Computed values

BaGeMoO6 in P312 by DFT-r2SCAN => me* in the ab plane 0.71 mₑ, electron effective mass along [001] 3.9 mₑ
CaMn(PO₄)₂ in P3̄ by r2SCAN+U => me* in the ab plane 13 mₑ, electron effective mass along [001] 11 mₑ
Cs3Zr2P5S18 in Cc by r2SCAN+rVV10 => electron effective mass along the b axis 1.6 mₑ, conduction-band effective mass along a 1.8 mₑ
Ag(NH₃)₂F·2NH₃ in Pnna by r2SCAN+rVV10 => electron effective mass along the b axis 0.47 mₑ, conduction-band effective mass along a 0.75 mₑ, electron effective mass along [001] 1.3 mₑ
GdMnTeO₆ in C2/c by r2SCAN+U => me* (29° from [101]) 2.3 mₑ, electron effective mass along the b axis 2.8 mₑ, me* (5° from [101̄]) 8.8 mₑ
HfV₄S₈ in P6₃/mmc by DFT-r2SCAN => me* in the ab plane 2.5 mₑ, electron effective mass along [001] 15 mₑ
YCuSnSeS₂ in Cmcm by DFT-r2SCAN => conduction-band effective mass along a 0.41 mₑ, electron effective mass along the b axis 0.54 mₑ, electron effective mass along [001] 1.0 mₑ
BaSbF7 in P21/c by DFT-r2SCAN => electron effective mass at 18° from the c axis 0.89 mₑ, electron effective mass along the b axis 0.92 mₑ, effective mass of electrons at an angle of 18° to the normal of the (100) plane 0.94 mₑ